Simulation summary

formula; symmetry; case; functional; remark; result
monoclinic GaAl2P2Sb; Cm; -; HSE06 hybrid DFT; doubtful; harmonic average of the effective mass of holes over crystal directions 0.387 m_0
monoclinic Ra2Ca(BO3)2; C2/m; -; r²SCAN shifted to the HSE06 gap; -; "RI at 589 nm (close to the ab-plane normal) 1.76; refractive index at 589 nm for light polarized along b 1.82; RI at 589 nm (vibration direction 10° from a) 1.83"
monoclinic MnAs2O7; P2_1; -; HSE06 hybrid DFT; -; theoretical direct band gap 3.26 eV
rhombohedral Ca3La2; R-3m; at a pressure of 6 GPa; r2SCAN meta-GGA; -; min. optical phonon freq. at Γ (imag. as negative) 14.45 cm^-1
orthorhombic K2HgSnTe2Se2; Fmm2; -; r²SCAN+rVV10; -; "first-neighbor distance r(Sn–Se) 2.56 angstrom; first-neighbor distance r(Hg–Se) 2.76 angstrom; first-neighbor distance r(Sn–Te) 2.78 angstrom; first-neighbor distance r(K–Se) 3.49 angstrom"
tetragonal zirconium silicate (ZrSiO4); I4_1/amd; complex formed by lanthanum at the zirconium position and aluminum at the silicon position; r2SCAN meta-GGA; -; "E_bind for Al_Si⁰ + La_Zr⁻¹ -> (Al_Si-La_Zr)⁻¹ (positive if bound) -0.04 eV; E_bind for Al_Si⁻¹ + La_Zr⁻¹ -> (Al_Si-La_Zr)⁻² (positive if bound) -0.42 eV"
tetragonal AgCuHgGeS4; I-4; germanium-site vacancy; r²SCAN with HSE06 band edges; further charges may be stable; "no-phonon line energy for hole trapping by the defect in charge state +1 0.52 eV; relaxation energy for hole capture in charge state +1 0.38 eV; mean phonon energy ħω for hole capture at q = +1 16 meV; Huang–Rhys factor (lower bound) for hole capture in the +1 charge state 24.0; classical barrier for nonradiative hole capture in charge state +1 0.01 eV"
rhombohedral Cd4SeS3; R3m; -; r²SCAN+rVV10; -; "number of 4d electrons per cadmium atom in filled states 10; occupied Cd 4d band center relative to the valence band maximum -7.84 eV; number of 4p electrons per selenium atom in filled states 5.2; occupied Se 4p band center relative to the valence band maximum -1.93 eV; number of 3p electrons per sulfur atom in filled states 5.2; occupied S 3p band center relative to the valence band maximum -2.33 eV"
LaAlSi2; P-3m1; (10-11) surface, ending in Si over Al; r2SCAN meta-GGA; -; mean of the two principal surface stresses (tension positive) -0.1 N/m
monoclinic vanadium ferrite (Fe2VO4); C2/m; -; r²SCAN+U; -; "number of 3d electrons per iron atom in filled states 6.0; occupied Fe 3d band center relative to the valence band maximum -5.03 eV; number of 3d electrons per vanadium atom in filled states 3.1; occupied V 3d band center relative to the valence band maximum -2.73 eV; number of 2p electrons per oxygen atom in filled states 5.1; occupied O 2p band center relative to the valence band maximum -4.68 eV"
monoclinic C6H7ClCoN2O3; P2_1/c; -; r²SCAN+rVV10; -; "energy above the convex hull 227 meV/atom; cohesive energy of the solid 4.78 eV/atom; crystal density 2.06 g/cm³"
BaZnZr2N4; Cmcm; -; r2SCAN meta-GGA; -; "electron effective mass me* along the a direction 0.29 m_0; electron effective mass along [010] 0.72 m_0; electron effective mass along c 1.1 m_0"